Computed values

Calculations on La3GeTe2 in Immm with r2SCAN+rVV10 yield an ε2 at 3 eV excluding the intraband (Drude) term of 7.4 and an ε2 at 5 eV excluding the intraband (Drude) term of 9.9.
Calculations on tetragonal LaPtCuSn₂ in I4̄m2 with r2SCAN meta-GGA yield an ε2 at 0.5 eV excluding the intraband (Drude) term of 28, an ε2 at 0.75 eV excluding the intraband (Drude) term of 27, an ε2 at 1 eV excluding the intraband (Drude) term of 18, an ε2 at 1.25 eV excluding the intraband (Drude) term of 12, an ε2 at 1.5 eV excluding the intraband (Drude) term of 15 and an ε2 at 2 eV excluding the intraband (Drude) term of 15.
With r2SCAN+rVV10, we obtain for tetragonal BaBi₂Sb in P4/mmm an ε2 at 3 eV excluding the intraband (Drude) term of 7.3 and an ε2 at 5 eV excluding the intraband (Drude) term of 3.9.
Calculations on cubic ScRh₂Ga in Fm3̄m with r2SCAN meta-GGA yield an ε2 at 0.5 eV excluding the intraband (Drude) term of 42, an ε2 at 0.75 eV excluding the intraband (Drude) term of 46, an ε2 at 1 eV excluding the intraband (Drude) term of 40, an ε2 at 1.25 eV excluding the intraband (Drude) term of 32, an ε2 at 1.5 eV excluding the intraband (Drude) term of 26 and an ε2 at 2 eV excluding the intraband (Drude) term of 19.
With r2SCAN meta-GGA, we obtain for La2Zn3GaAl4 in P-4m2 an ε2 at 0.5 eV excluding the intraband (Drude) term of 62, an ε2 at 0.75 eV excluding the intraband (Drude) term of 45, an ε2 at 1 eV excluding the intraband (Drude) term of 39, an ε2 at 1.25 eV excluding the intraband (Drude) term of 32, an ε2 at 1.5 eV excluding the intraband (Drude) term of 27 and an ε2 at 2 eV excluding the intraband (Drude) term of 28.
With r2SCAN meta-GGA, we obtain for monoclinic Zr₃NiSi₃ in C2/m an ε2 at 0.5 eV excluding the intraband (Drude) term of 63, an ε2 at 0.75 eV excluding the intraband (Drude) term of 42, an ε2 at 1 eV excluding the intraband (Drude) term of 30, an ε2 at 1.25 eV excluding the intraband (Drude) term of 27, an ε2 at 1.5 eV excluding the intraband (Drude) term of 24 and an ε2 at 2 eV excluding the intraband (Drude) term of 20.
With r2SCAN meta-GGA, we obtain for cubic Ni₂NbIn in Fm3̄m an ε2 at 3 eV excluding the intraband (Drude) term of 34 and an ε2 at 5 eV excluding the intraband (Drude) term of 7.7.
With r2SCAN meta-GGA, we obtain for tetragonal ordered MgGa₃.₇₅Al₀.₂₅ in P4/mmm an ε2 at 3 eV excluding the intraband (Drude) term of 6.6 and an ε2 at 5 eV excluding the intraband (Drude) term of 1.6.
Calculations on MoCrMnGa in F-43m with r2SCAN meta-GGA yield an ε2 at 0.5 eV excluding the intraband (Drude) term of 23, an ε2 at 0.75 eV excluding the intraband (Drude) term of 18, an ε2 at 1 eV excluding the intraband (Drude) term of 24, an ε2 at 1.25 eV excluding the intraband (Drude) term of 27, an ε2 at 1.5 eV excluding the intraband (Drude) term of 29 and an ε2 at 2 eV excluding the intraband (Drude) term of 25.
Calculations on trigonal Y₂NiGa₃ in P3m1 with r2SCAN meta-GGA yield an ε2 at 3 eV excluding the intraband (Drude) term of 12 and an ε2 at 5 eV excluding the intraband (Drude) term of 9.4.
With r2SCAN meta-GGA, we obtain for Y2AgSi2 in P4/mbm an ε2 at 0.5 eV excluding the intraband (Drude) term of 31, an ε2 at 0.75 eV excluding the intraband (Drude) term of 27, an ε2 at 1 eV excluding the intraband (Drude) term of 22, an ε2 at 1.25 eV excluding the intraband (Drude) term of 18, an ε2 at 1.5 eV excluding the intraband (Drude) term of 14 and an ε2 at 2 eV excluding the intraband (Drude) term of 14.
With r2SCAN meta-GGA, we obtain for tetragonal Ba₂CuZn₃Ge₄ in P4̄m2 an ε2 at 3 eV excluding the intraband (Drude) term of 16 and an ε2 at 5 eV excluding the intraband (Drude) term of 8.0.
With r2SCAN meta-GGA, we obtain for cubic CaTi₂Al₂₀ in Fd3̄m an ε2 at 3 eV excluding the intraband (Drude) term of 17 and an ε2 at 5 eV excluding the intraband (Drude) term of 6.6.
Calculations on orthorhombic SrCu₂In₃ in Cmcm with r2SCAN meta-GGA yield an ε2 at 0.5 eV excluding the intraband (Drude) term of 46, an ε2 at 0.75 eV excluding the intraband (Drude) term of 28, an ε2 at 1 eV excluding the intraband (Drude) term of 40, an ε2 at 1.25 eV excluding the intraband (Drude) term of 41, an ε2 at 1.5 eV excluding the intraband (Drude) term of 36 and an ε2 at 2 eV excluding the intraband (Drude) term of 29.
Calculations on Y4AlSe3 in Cmmm with r2SCAN+rVV10 yield an ε2 at 0.5 eV excluding the intraband (Drude) term of 23, an ε2 at 0.75 eV excluding the intraband (Drude) term of 22, an ε2 at 1 eV excluding the intraband (Drude) term of 19, an ε2 at 1.25 eV excluding the intraband (Drude) term of 15, an ε2 at 1.5 eV excluding the intraband (Drude) term of 12 and an ε2 at 2 eV excluding the intraband (Drude) term of 9.0.
Calculations on orthorhombic Ti₆ZnC₄ in Cmcm with r2SCAN meta-GGA yield an ε2 at 0.5 eV excluding the intraband (Drude) term of 51, an ε2 at 0.75 eV excluding the intraband (Drude) term of 36, an ε2 at 1 eV excluding the intraband (Drude) term of 25, an ε2 at 1.25 eV excluding the intraband (Drude) term of 20, an ε2 at 1.5 eV excluding the intraband (Drude) term of 18 and an ε2 at 2 eV excluding the intraband (Drude) term of 15.
With r2SCAN meta-GGA, we obtain for tetragonal La₄Co₂Pd in I4̄2d an ε2 at 0.5 eV excluding the intraband (Drude) term of 85, an ε2 at 0.75 eV excluding the intraband (Drude) term of 55, an ε2 at 1 eV excluding the intraband (Drude) term of 40, an ε2 at 1.25 eV excluding the intraband (Drude) term of 39, an ε2 at 1.5 eV excluding the intraband (Drude) term of 35 and an ε2 at 2 eV excluding the intraband (Drude) term of 27.
With r2SCAN meta-GGA, we obtain for tetragonal IrPt₄ in I4/m an ε2 at 3 eV excluding the intraband (Drude) term of 12 and an ε2 at 5 eV excluding the intraband (Drude) term of 4.4.
Calculations on monoclinic La₄RuCl₅ in C2/m with r2SCAN+rVV10 yield an ε2 at 0.5 eV excluding the intraband (Drude) term of 3.1, an ε2 at 0.75 eV excluding the intraband (Drude) term of 2.7, an ε2 at 1 eV excluding the intraband (Drude) term of 7.4, an ε2 at 1.25 eV excluding the intraband (Drude) term of 4.2, an ε2 at 1.5 eV excluding the intraband (Drude) term of 3.5 and an ε2 at 2 eV excluding the intraband (Drude) term of 3.6.
Calculations on tetragonal Pr₂BiN in P4/nmm with r2SCAN+rVV10 yield an ε2 at 3 eV excluding the intraband (Drude) term of 11 and an ε2 at 5 eV excluding the intraband (Drude) term of 10.
With r2SCAN meta-GGA, we obtain for tetragonal Ti₃CrIr₂ in P4/mmm an ε2 at 0.5 eV excluding the intraband (Drude) term of 56, an ε2 at 0.75 eV excluding the intraband (Drude) term of 45, an ε2 at 1 eV excluding the intraband (Drude) term of 39, an ε2 at 1.25 eV excluding the intraband (Drude) term of 35, an ε2 at 1.5 eV excluding the intraband (Drude) term of 31 and an ε2 at 2 eV excluding the intraband (Drude) term of 28.
With r2SCAN meta-GGA, we obtain for tetragonal LaPd₂PtSi in P4mm an ε2 at 0.5 eV excluding the intraband (Drude) term of 65, an ε2 at 0.75 eV excluding the intraband (Drude) term of 36, an ε2 at 1 eV excluding the intraband (Drude) term of 26, an ε2 at 1.25 eV excluding the intraband (Drude) term of 26, an ε2 at 1.5 eV excluding the intraband (Drude) term of 22 and an ε2 at 2 eV excluding the intraband (Drude) term of 13.
With r2SCAN meta-GGA, we obtain for RhPt in Pmmn an ε2 at 3 eV excluding the intraband (Drude) term of 12 and an ε2 at 5 eV excluding the intraband (Drude) term of 4.1.
Calculations on rhombohedral Y₂AsO in R3̄m with r2SCAN meta-GGA yield an ε2 at 0.5 eV excluding the intraband (Drude) term of 0.02, an ε2 at 0.75 eV excluding the intraband (Drude) term of 4.4, an ε2 at 1 eV excluding the intraband (Drude) term of 16, an ε2 at 1.25 eV excluding the intraband (Drude) term of 11, an ε2 at 1.5 eV excluding the intraband (Drude) term of 5.7 and an ε2 at 2 eV excluding the intraband (Drude) term of 6.7.